PBEsol+DMFT predicts that tetragonal RhFe₂V (#139) has a linear specific heat coefficient γ of 24.356 mJ/(mol K²).

DFT-r2SCAN predicts that Zr3NiC (Cmcm) has an E_above_hull of 24 meV atom⁻¹, an E_coh of 6.47 eV atom⁻¹, a DOS at E_F of 0.61 per eV per atom, a band value of the electronic specific heat coefficient of 7.15 mJ/(mol K²) and a mass per unit volume of 6.83 g/cc.